Simulation summary

| compound | symmetry | theory | remark | result |
|---|---|---|---|---|
| Br<sub>2</sub>ClKO<sub>2</sub> | C2, #5 | r2SCAN meta-GGA | - | unit cell volume (12 atoms) 342.5 Å³ |
| calcium niobium oxide CaNbO<sub>3</sub> | R-3c, #167 | r2SCAN meta-GGA | - | unit cell volume (hexagonal axes, Z = 6) 370.8 Å³ |
| Ca<sub>6</sub>ClNSn<sub>2</sub> | Fm-3m, #225 | r2SCAN meta-GGA | - | cell volume 1040 Å³; number of formula units Z 4 |
| gadolinium thorium antimonide GdThSb<sub>2</sub> | R-3m, #166 | r2SCAN+rVV10 | - | cell volume V (hexagonal axes, 12 atoms) 373.3 Å³; volume per atom 31.11 Å³ |
| Ge<sub>3</sub>N<sub>8</sub>PbSi<sub>2</sub> | R3m, #160 | r2SCAN meta-GGA | - | unit cell volume (hexagonal axes, 42 atoms) 427.8 Å³; volume per atom 10.19 Å³ |
| InGa3As2Bi2 | Pmm2 | DFT (PBEsol) | - | conventional cell volume 227.2 Å³; number of formula units Z 1; volume per atom 28.40 Å³ |
| O<sub>6</sub>Si<sub>2</sub>Zr | C222, #21 | PET-MAD-S 1.6 (machine-learned potential) | - | unit cell volume 306.3 Å³; number of atoms in the cell 18 |
| strontium hafnium tantalum oxide Sr<sub>2</sub>Hf<sub>2</sub>Ta<sub>2</sub>O<sub>11</sub> | P2<sub>1</sub>/c, #14 | HSE06 hybrid DFT | - | cell volume 862.2 Å³; number of formula units Z 4 |
| CaFMgN | I-4m2, #119 | WC | - | unit cell volume (16 atoms) 214.0 Å³ |
| C<sub>2</sub>Mg<sub>3</sub>N<sub>4</sub>O | R3m, #160 | r2SCAN meta-GGA | - | unit cell volume (hexagonal axes, Z = 3) 336.9 Å³ |
| PtCu<sub>4</sub> intermetallic | R-3m, #166 | MEAM (force field) | - | cell volume (hexagonal axes, 15 atoms) 191.2 Å³ |
| BaSrBi4O8 | Cm | r2SCAN+D3(BJ) | - | cell volume V 517.0 Å³; number of formula units Z 2 |
| calcium silver cobalt arsenide CaAgCoAs<sub>2</sub> | I-4m2, #119 | PET-OMat-S (machine-learned potential) | not the ground state | unit cell volume (10 atoms) 190.2 Å³; volume per atom 19.02 Å³ |
| K3NaCu2F9 | P-3m1 | r2SCAN meta-GGA | - | unit-cell volume (15 atoms) 200.2 Å³ |
| K<sub>2</sub>AuGa intermetallic | R3m, #160 | r2SCAN+rVV10 | - | unit cell volume (hexagonal axes) 461.5 Å³; number of atoms in the cell 12; volume per atom 38.46 Å³ |
| yttrium silver tin sulfide YAgSnS<sub>3</sub> | P2<sub>1</sub>/m, #11 | r2SCAN meta-GGA | - | unit cell volume (12 atoms) 279.7 Å³; volume per atom 23.31 Å³ |
| YFe<sub>6</sub>Zn<sub>6</sub> intermetallic | Immm, #71 | r2SCAN meta-GGA | - | cell volume (Z = 2) 370.8 Å³ |
| chromium dioxide (CrO<sub>2</sub>) | Pbcn, #60 | DFT (PBEsol) | - | cell volume V (Z = 4) 110.0 Å³ |
| CaSSe<sub>2</sub>Sn<sub>2</sub> | Amm2, #38 | PET-OMat-S (machine-learned potential) | - | volume of the unit cell (Z = 4) 639.8 Å³ |
| lithium nickel manganese oxide LiNiMnO<sub>4</sub> | Imma, #74 | r2SCAN+U | - | unit-cell volume (Z = 4) 268.0 Å³ |
| C15 CaPt<sub>2</sub> | Fd-3m, #227 | DFT (PBEsol) | - | cell volume V 439.6 Å³; number of atoms in the cell 24; volume per atom 18.32 Å³ |
| AgCu<sub>6</sub>In intermetallic | P-6m2, #187 | DFT-LDA | - | volume of the conventional unit cell 102.0 Å³; number of atoms in the cell 8 |
| zirconium tantalum aluminum carbide ZrTa<sub>2</sub>AlC<sub>2</sub> | P6<sub>3</sub>mc, #186 | DFT (PBEsol) | - | volume of the unit cell (12 atoms) 166.3 Å³; volume per atom 13.86 Å³ |
| TiNbGa<sub>6</sub> intermetallic | P4/mmm, #123 | DFT (PBEsol) | - | unit-cell volume (8 atoms) 122.6 Å³ |
| MnAlSn intermetallic | I4mm, #107 | HISS | - | volume of the conventional unit cell (6 atoms) 88.36 Å³ |
| B2AsSb | P3m1 | WC | - | volume of the unit cell (Z = 1) 64.42 Å³ |
| DyAlCO | P63mc | r2SCAN meta-GGA | - | unit-cell volume 106.9 Å³; number of formula units Z 2 |
| Sc3Ti4MoN8 | R-3m | r2SCAN meta-GGA | - | volume of the unit cell (hexagonal axes, 48 atoms) 486.2 Å³ |
| cubic double perovskite strontium nickel molybdate | - | DFT (PBEsol) | - | unit cell volume 475.3 Å³; number of formula units Z 4; volume per atom 11.88 Å³ |
| GeMgNaTe<sub>3</sub> | P-31m, #162 | r2SCAN meta-GGA | - | unit cell volume 367.1 Å³; number of atoms in the cell 12; volume per atom 30.59 Å³ |
| strontium iron copper arsenide SrFeCuAs<sub>2</sub> | I-4m2, #119 | r2SCAN meta-GGA | - | cell volume V 198.8 Å³; number of atoms in the cell 10; volume per atom 19.88 Å³ |
| GeSb2Se7 | P1 | r2SCAN+rVV10 | - | unit cell volume 827.4 Å³; number of formula units Z 3 |